ordered Hf0.5Ti0.5CrN (space group Pm) by SevenNet-l3i5 (machine-learned potential) => cell volume V 69.54 Å³, number of atoms in the cell 6, volume per atom 11.59 Å³
fcc iridium by GGA-PBEsol => cell volume V 56.31 Å³, number of atoms in the cell 4
InZr6Sc3 (space group P21/m) by r²SCAN => cell volume V 467.4 Å³, number of atoms in the cell 20, volume per atom 23.37 Å³
MoCr2O9 (space group Cmmm) by PET-MAD-S 1.6 (machine-learned potential) => cell volume V (24 atoms) 320.6 Å³, volume per atom 13.36 Å³